Computed values

Crystal, Space group, Functional, Result
orthorhombic PoO(OH)2, P212121, r²SCAN+rVV10, ΔE_hull 16 meV per atom; cohesive energy 3.71 eV atom⁻¹; crystal density 6.79 g/cm^3; formation energy per atom including spin-orbit coupling -0.990 eV atom⁻¹
tetragonal KPdPSe4, I4/mcm, r²SCAN+rVV10, ΔE_hull 14 meV per atom; cohesive energy 3.39 eV atom⁻¹; crystal density 3.94 g/cm^3
monoclinic Na4BeF6, Cc, r2SCAN meta-GGA, ΔE_hull 68 meV per atom; cohesive energy 4.29 eV atom⁻¹; crystal density 2.37 g/cm^3
Cu2FeO2(BO3), P21/c, r²SCAN+U, ΔE_hull 32 meV per atom; crystal density 5.12 g/cm^3
monoclinic Ca4Al2Si2O11, C2, r2SCAN meta-GGA, ΔE_hull 34 meV per atom; cohesive energy 6.24 eV atom⁻¹; crystal density 3.62 g/cm^3
Sr13Ir2, P-1, r2SCAN meta-GGA, ΔE_hull 11 meV per atom; cohesive energy 2.64 eV atom⁻¹; crystal density 3.45 g/cm^3; formation energy per atom including spin-orbit coupling -0.119 eV atom⁻¹
NaSrAsO4, Pnma, r2SCAN meta-GGA, ΔE_hull 0.0 meV per atom; cohesive energy 4.72 eV atom⁻¹; crystal density 3.78 g/cm^3
YCr4Cm3O12, Pm, r²SCAN+U, ΔE_hull 2 meV per atom; crystal density 8.99 g/cm^3; total moment μ_tot 7 μB per formula unit; formation energy per atom including spin-orbit coupling -3.092 eV atom⁻¹